First-principles data

Formula & Space group & Theory & Remark & Total spin moment [μB/formula unit] \\
\hline
PbOsF$_6$ & R-3 & HSE06 & another spin order may be lower & 2.0 \\
Ti$_3$GaO$_6$ & R3 & PBE & another spin order may be lower & 1.05 \\
PtTiCuAl & P42/mmc & HISS & another spin order may be lower & 1.06 \\
χ-phase Ti$_5$Re$_{24}$ & - & r2SCAN & - & 0.00 \\
Nb$_5$Al$_4$C$_8$ & R-3m & r2SCAN & - & 0.00 \\
BaZn$_2$(BO$_3$)$_2$ & P2$_1$2$_1$2$_1$ & r2SCAN & - & 0.00 \\
LiMnGeF$_7$ & P3 & r²SCAN+rVV10 & the magnetic order is undecided & 1.67 \\
KCu$_7$Se$_8$ & I-4m2 & r2SCAN & - & 0.00 \\
Na$_5$Li$_4$Ta$_3$S$_{12}$ & P2/c & HSE06 & - & 0.00 \\
CaPtZn & F-43m & r2SCAN & - & 0.00 \\
Mg$_5$Au$_5$Sn$_7$ & R3m & r2SCAN & - & 0.00 \\
HfPdGe & Pnma & r2SCAN & - & 0.00 \\